{"compound": "Ga₂PdEr", "space_group": "Cmcm", "method": "r²SCAN", "d_NN(Ga–Ga) [Å]": 2.57, "first-neighbor distance r(Pd–Ga) [Å]": 2.63, "first-neighbor distance r(Er–Pd) [Å]": 2.89}
{"compound": "GaCoV₆", "space_group": "Pm3̄", "method": "a learned potential, harmonic, on a structure that the potential relaxed and DFT didn't", "lowest Γ-point optical phonon frequency from a machine-learned potential (negative if imaginary) [cm⁻¹]": 161, "highest Γ-point phonon frequency without LO-TO splitting (machine-learning potential) [cm⁻¹]": 328, "lowest vibrational wavenumber among modes that double the unit cell (machine-learned force field, negative when imaginary) [cm⁻¹]": 98, "largest imaginary phonon frequency from a machine-learning potential (given as negative, 0 if none) [cm⁻¹]": 0, "highest phonon wavenumber calculated with a machine-learning force field [cm⁻¹]": 328, "MLIP-predicted mean phonon wavenumber [cm⁻¹]": 210}
{"compound": "La3Pd4Ga4", "space_group": "Immm", "method": "r²SCAN", "bare intraband plasma frequency ħω_p [eV]": 3.59, "lowest bare plasma energy over all polarisations [eV]": 3.27, "lowest bulk plasmon energy [eV]": 12.87, "plasmonic figure of merit −ε′/ε″ at 633 nm": 0.14, "solar-weighted absorptance of an optically thick sample [%]": 41, "visible light transmittance of a 10 nm film [%]": 25}
{"compound": "CuGaGe", "space_group": "F-43m", "method": "DFT-LDA", "remark": "doubtful", "density of states N(E) averaged over approximately E_F ± 0.4 eV [states/eV per atom]": 0.327}
{"compound": "ULa₂Se₅", "space_group": "Pnma", "method": "r2SCAN+rVV10", "magnitude of m_s(U) with SOC [μB]": 1.83}
{"compound": "Ti3V5C3", "space_group": "P4/mmm", "method": "r²SCAN", "incompressibility [GPa]": 193}
{"compound": "Mn2CoGa", "space_group": "Imm2", "system": "(001) surface, ending in MnCo over Mn", "method": "r²SCAN", "E_vac − E_F [eV]": 4.4}
{"compound": "Ru₃Sr₂O₈", "space_group": "C2/m", "method": "r²SCAN", "m_h* along b [m₀]": 6.1, "m* of holes at 9° from the c-axis [m₀]": 6.2, "hole mass 9° off the bc-plane normal [m₀]": 21}
{"compound": "Mg(NO3)2", "space_group": "Pa-3", "system": "electrons", "method": "r2SCAN + spin-orbit coupling", "remark": "The electrons are so heavy that they may hop rather than move in bands, which the calculation assumes", "S (900 K, doping 1e+18 cm⁻³) [μV/K]": -901, "S (900 K, doping 1e+19 cm⁻³) [μV/K]": -702, "S (900 K, doping 1e+20 cm⁻³) [μV/K]": -504, "S (900 K, doping 1e+21 cm⁻³) [μV/K]": -304}
{"compound": "PtCs₂S₂", "space_group": "Immm", "method": "r2SCAN's bands fitted to HSE06's (with spin-orbit coupling)", "input bandgap (HSE06+SOC) [eV]": 2.33}
{"compound": "Sr₂AgNaCl₆", "space_group": "R3", "method": "r2SCAN+rVV10", "energy above the ground-state hull [meV atom⁻¹]": 63, "cohesive energy per atom [eV per atom]": 3.87, "D_calc [g cm⁻³]": 3.12}
{"compound": "LaMg7Cu5", "space_group": "Imm2", "method": "r²SCAN", "real part of the relative permittivity at 633 nm": -12, "imaginary part of the dielectric function at 633 nm": 14}
{"compound": "SnTiRu₂", "space_group": "P4/mmm", "method": "r²SCAN", "volume-specific absorption cross-section σ_abs/V of a small sphere in H₂O (400–700 nm) [μm²/μm³]": 6.9, "volume-specific absorption cross-section σ_abs/V of a small sphere in H₂O (700–1350 nm) [μm²/μm³]": 2.8}
{"compound": "Ta₂B", "space_group": "I4/mcm", "system": "(112) surface plane", "method": "r²SCAN", "E_vac − E_F [eV]": 3.4}
{"compound": "InTlLi₂F₆", "space_group": "R3̄", "method": "r2SCAN shifted to the HSE06 gap", "photon energy at which the direct absorption coefficient reaches 1 μm⁻¹ [eV]": 6.11, "calculated optical absorption onset relative to E_g [eV]": 0.34, "photon energy at which the direct absorption coefficient reaches 10 μm⁻¹ [eV]": 6.19, "α_direct at λ = 589 nm [per μm]": 0.00, "ideal solar cell efficiency η (thickness L = 0.5 μm, direct absorption) [%]": 0.0}
{"compound": "Ti₆O₂N", "space_group": "Pnnm", "method": "r²SCAN", "interband contribution to ε_2 at 0.5 eV": 46, "interband contribution to ε_2 at 0.75 eV": 31, "interband contribution to ε_2 at 1 eV": 32, "interband contribution to ε_2 at 1.25 eV": 28, "interband contribution to ε_2 at 1.5 eV": 24, "interband contribution to ε_2 at 2 eV": 21}
{"compound": "W₃Zr₂Si₄", "space_group": "P2₁/c", "method": "r²SCAN", "total DOS at the Fermi energy calculated with SOC [per eV per atom]": 0.53, "E_coh (SOC) [eV per atom]": 6.38}
{"compound": "In₂Cu₂Te₃S", "space_group": "C2", "system": "300 K", "method": "r2SCAN+rVV10", "median mean free path (MFP) of heat-conducting phonons [nm]": 120, "κ-weighted median phonon speed [km s⁻¹]": 1.9, "median heat-carrier lifetime [ps]": 51}
{"compound": "MoCs₂OBr₅", "space_group": "I4mm", "method": "DFT-LDA", "largest on-site spin moment [μB]": 0.894}
{"compound": "Cr₈Co₃NiS₁₆", "space_group": "R3m", "method": "r²SCAN", "average Bader volume per Ni atom [Å^3]": 13.1, "average Bader volume per Co atom [Å^3]": 13.0, "average Bader volume per Cr atom [Å^3]": 9.5, "average Bader volume per S atom [Å^3]": 22.3}
{"compound": "ZnCu₄Sc", "space_group": "F4̄3m", "method": "r²SCAN", "interband contribution to ε_2 at 0.5 eV": 61, "interband contribution to ε_2 at 0.75 eV": 38, "interband contribution to ε_2 at 1 eV": 36, "interband contribution to ε_2 at 1.25 eV": 33, "interband contribution to ε_2 at 1.5 eV": 40, "interband contribution to ε_2 at 2 eV": 20}
{"compound": "Ni2MnSi", "space_group": "P4/mmm", "method": "r²SCAN", "principal EFG component V_zz at the Ni site [×10²¹ V/m²]": -5.36, "asymmetry parameter of the electric field gradient at Ni": 0.21, "magnitude of the Ni quadrupole coupling constant [MHz]": 21.0, "frequency of the uppermost Ni NQR line [MHz]": 10.6, "principal EFG component V_zz at the Mn site [×10²¹ V/m²]": -4.30, "asymmetry parameter of the electric field gradient at Mn": 0.06}
{"compound": "B1 MgS", "system": "migration of the Mg interstitial, ion charge: 2, path: the easiest", "method": "r2SCAN on a learned potential's paths", "migration energy [eV]": 0.57}
{"compound": "4H-SiC", "space_group": "P63mc", "system": "vacancy of Si next to interstitial O", "method": "HSE", "remark": "v_Si–O_i can rearrange into a lower defect; shallow levels aren't counted", "highest stable charge state q_max [e]": 1}